DFT results

CaAlSiO4F (C2/c) | r2SCAN | electron effective mass: 0.49 electron masses
Hg5At2 (C2/m) | r²SCAN+rVV10 | electron effective mass: 0.14 electron masses
AgYIn2I6 (R3), constrained to the KYIn2I6 lattice | r2SCAN | electron effective mass: 2.16 electron masses
Cd4BeS4Se (R3m) | PBEsol | electron effective mass: 0.13 electron masses
Zr2RuPdBi2 (I-42d) | r2SCAN | electron effective mass: 0.80 electron masses
C5H13N3O3 (P-1), -1% (001) biaxial strain | HSE06+D3(BJ) (remark: doubtful) | electron effective mass: 5.83 electron masses
K5NaH6 (C2/m) | r2SCAN | electron effective mass: 0.58 electron masses
SrMgZn2H8 (Cmmm) | r2SCAN | electron effective mass: 0.32 electron masses